KBaCd2V3O11 in P21/c was studied in r2SCAN+U, where its unit cell volume equals 1111 Å³, its number of formula units Z equals 4 and its volume per atom equals 15.43 Å³.